Simulation summary

calcium manganese bromide (Ca5MnBr12) in No. 12 was studied in r2SCAN+U+rVV10, where its hole mass within layers equals 26 m_e, its hole density of states mass equals 12 m_e, its effective density of valence states at 300 K equals 1e+21 per cm³, its distance to the next valence band of its spin equals 0.00 eV and its distance to the valence top of the other spin equals 0.23 eV.